Calculated properties

* ScRhSi (Pnma): r2SCAN meta-GGA resistivity ρ at 300 K 45.0 μΩ-cm
* defect chalcopyrite HgIn$_2$Se$_4$: r²SCAN, of the electrons alone, at long wavelengths optical anisotropy Δn 0.036, real part of the refractive index 2.775
* CsPbCl$_3$ (100) (Pm$\bar{3}$m) deposited on NaBr (100) (Fm$\bar{3}$m): r²SCAN+rVV10 work per unit area to separate the interface into two free surfaces 0.352 J/m2, d$_{min}$ (film–substrate) 2.90 Å, interface dipole -0.0304 eV
* CaPbTe2 (R-3m), neutral Te vacancy: r²SCAN+rVV10 change in net magnetic moment per vacancy 0.00 μ_B
* layered LiRhO$_2$: r2SCAN meta-GGA (remark: without LO-TO splitting) ω$_{max}$(Γ) 523 cm^-1
* Be4TeO7 (F-43m): HSE06 hybrid DFT computed min. direct gap 3.53 eV, computed E$_g$ (with SOC) 3.53 eV, computed direct gap E$_g$,dir with spin-orbit coupling included 3.53 eV
* orthorhombic Y$_4$ZnTe$_3$ (#65): r²SCAN+rVV10, for the best-conducting or the mean polarisation (remark: above a zero of ε1 at 0.42 eV that is too damped to count) lowest plasmon energy ħω_p (highest-conductivity or averaged polarization) 15.38 eV
* cubic Ba$_4$CaSn$_3$O$_{12}$ (#229), neutral calcium on the tin site, 40-atom supercell, elemental reference states: r2SCAN meta-GGA (remark: doubtful: it includes the strain energy of another functional's geometry) formation energy 2.85 eV
* trigonal ZnRe$_2$O$_8$ (#164): G₀W₀@r²SCAN (with r²SCAN's spin-orbit coupling added) computed G0W0+SOC direct band gap 6.85 eV, lowest direct bandgap relative to the fundamental bandgap (one-shot GW with spin-orbit interaction) 0.06 eV
* monoclinic CdC$_6$O$_4$N$_2$H$_2$(10$\bar{1}$) (#14): r²SCAN+rVV10 surface energy per unit area 0.36 J/m2
* Rh2PdZn3 (Cmmm): r2SCAN meta-GGA real relative permittivity (n² − k²) at 633 nm -2.2, ε$_2$ at 633 nm 17
* orthorhombic Ca$_3$(BO$_3$)$_2$ (#58): r2SCAN meta-GGA average electron effective mass 0.58 m_e
* monoclinic Y$_5$TaMo$_2$O$_{16}$ (#13): HSE06 hybrid DFT computed bandgap 2.88 eV
* orthorhombic Cr$_8$P$_5$ (#38): r2SCAN meta-GGA elastic stiffness C44 61.0 GPa, elastic stiffness C55 92.7 GPa, elastic stiffness C66 70.7 GPa
* hexagonal Ba$_2$Mg$_2$Sb$_2$O (#194): r²SCAN+rVV10 computed direct gap E$_g$,dir with spin-orbit coupling included 1.64 eV
* LiMnF4 (P21/c), at 300 K: r²SCAN+U 100 × F$_{cubic}$/F$_{harmonic}$ at classical thermal displacements 19, percentage contribution of four-phonon processes to the scattering of heat-carrying phonons 14, off-diagonal contribution to lattice thermal conductivity in percent 16
* tetragonal Ca$_8$As$_5$H (#82): HSE06 hybrid DFT computed bandgap 1.96 eV
* triclinic Mg$_3$Te$_4$O$_{11}$ (#2): r2SCAN meta-GGA mean net atomic charge of Mg from Bader analysis 1.77 e, mean net atomic charge of Te from Bader analysis 2.35 e, mean net atomic charge of O from Bader analysis -1.34 e
* hexagonal Pu$_5$Pb$_4$ (#193): r2SCAN meta-GGA mean net atomic charge of Pu from Bader analysis 0.94 e, mean net atomic charge of Pb from Bader analysis -1.17 e
* monoclinic La$_3$Ru$_2$Ga$_3$ (#12): r2SCAN meta-GGA interband ε$_2$ at 3 eV 15, interband ε$_2$ at 5 eV 7.4
* monoclinic CdS$_2$O$_3$·2H$_2$O (#14): r²SCAN+rVV10 bulk modulus B$_0$ 34 GPa
* orthorhombic Ag$_5$CrBr$_8$ (#65): r²SCAN+U+rVV10 total magnetic moment per atom 0.21 μB per atom
* Si3GeS4 (Cm): r²SCAN+D3(BJ) (remark: doubtful: the gap is so narrow that the bands may be inverted) average electron effective mass 0.26 m_e
* orthorhombic LaYTe$_6$ (#38): r²SCAN+rVV10 G-modulus 24.7 GPa, Young's modulus 62.5 GPa, Poisson's ratio (μ) 0.27, ρ 6.62 g cm⁻³, bulk modulus (K) 40.3 GPa, universal anisotropic index 1.8